[LDA] Gd3Mg5Tl4 (space group P2/m, monoclinic): conventional cell volume = 282.4 Å³, number of atoms in the cell = 12, volume per atom = 23.53 Å³
[PBE] K3Mo2Cl9 (space group P63/mmc): unit cell volume = 785.6 Å³, number of formula units Z = 2
[PBEsol] Na3PSe4 (space group Pmn2_1, orthorhombic): unit cell volume = 474.4 Å³, number of formula units Z = 2, volume per atom = 29.65 Å³
[rev-vdW-DF2] HfS5SeZr2 (space group P3m1, trigonal): cell volume V (9 atoms) = 204.8 Å³, volume per atom = 22.75 Å³
[PBEsol] Mg5InAl (space group P4/mmm): cell volume (7 atoms) = 161.5 Å³
[r2SCANh] Ga11Ge2In12P23 (space group Pm, monoclinic): unit cell volume = 1100 Å³, number of atoms in the cell = 48
[PBE] Ta4NbHfC4 (space group C2/m): volume of the conventional unit cell (Z = 2) = 262.8 Å³
[PBEsol] hexagonal MoP: volume of the unit cell (Z = 1) = 28.26 Å³